Calculated properties

- Ti3Te4 (space group No. 12): r2SCAN energy of cohesion 4.17 eV/atom, formation enthalpy with spin-orbit coupling -0.853 eV/atom
- Na3MnNp2N6 (space group No. 12): r2SCAN energy of cohesion 4.53 eV/atom, crystallographic density D_x 7.07 g/cm3, formation enthalpy with spin-orbit coupling -0.913 eV/atom
- BaSr2Ca3 (space group No. 123): r2SCAN energy of cohesion 1.94 eV/atom, crystallographic density D_x 2.34 g/cm3
- Ba3Zn3In2 (space group No. 63): r2SCAN energy of cohesion 2.27 eV/atom, crystallographic density D_x 5.58 g/cm3
- Ba6Sr2Au (space group No. 225): r2SCAN energy of cohesion 2.31 eV/atom, crystallographic density D_x 3.68 g/cm3, formation enthalpy with spin-orbit coupling -0.174 eV/atom
- Ba2SrAu (space group No. 160): r2SCAN energy of cohesion 2.73 eV/atom, crystallographic density D_x 4.51 g/cm3, formation enthalpy with spin-orbit coupling -0.400 eV/atom
- RbK3Np2Te6 (space group No. 12): r²SCAN+rVV10 energy of cohesion 3.60 eV/atom, crystallographic density D_x 5.21 g/cm3, formation enthalpy with spin-orbit coupling -1.217 eV/atom
- TlHBr (space group No. 71): AFQMC energy of cohesion 2.631 eV/atom
- Ba6SrCa (space group No. 38): r2SCAN energy of cohesion 2.02 eV/atom, crystallographic density D_x 3.18 g/cm3
- LaCe3B24 (space group No. 123): r2SCAN energy of cohesion 6.47 eV/atom, crystallographic density D_x 4.80 g/cm3
- TlIBr (space group No. 139): r²SCAN+rVV10 energy of cohesion 2.39 eV/atom, crystallographic density D_x 5.96 g/cm3, formation enthalpy with spin-orbit coupling -0.564 eV/atom
- Y3BiRu4O14 (space group No. 166): r2SCAN energy of cohesion 5.77 eV/atom, crystallographic density D_x 6.91 g/cm3, formation enthalpy with spin-orbit coupling -2.126 eV/atom
- CaY2Ru (space group No. 123): r2SCAN energy of cohesion 4.37 eV/atom, crystallographic density D_x 4.63 g/cm3
- TaNb3S6 (space group No. 182): r2SCAN energy of cohesion 5.78 eV/atom, crystallographic density D_x 5.90 g/cm3, formation enthalpy with spin-orbit coupling -1.278 eV/atom
- AgHgZnInSeS3 (space group P1): r2SCAN energy of cohesion 2.89 eV/atom
- Yb2Cl3 (space group No. 12): r²SCAN+rVV10 energy of cohesion 4.00 eV/atom, crystallographic density D_x 5.48 g/cm3, formation enthalpy with spin-orbit coupling -2.284 eV/atom
- Ag2NpI6 (space group No. 146): r²SCAN+rVV10 energy of cohesion 2.96 eV/atom, crystallographic density D_x 6.22 g/cm3, formation enthalpy with spin-orbit coupling -0.730 eV/atom
- Sr3Mg (space group No. 123): r2SCAN energy of cohesion 1.79 eV/atom, crystallographic density D_x 2.54 g/cm3
- AgBSiO4 (space group I-4): AFQMC energy of cohesion 5.787 eV/atom
- K3ScNp2Te6 (space group C2/m): r²SCAN+rVV10 energy of cohesion 4.09 eV/atom, crystallographic density D_x 5.50 g/cm3, formation enthalpy with spin-orbit coupling -1.400 eV/atom
- KCN (space group No. 59): AFQMC energy of cohesion 4.838 eV/atom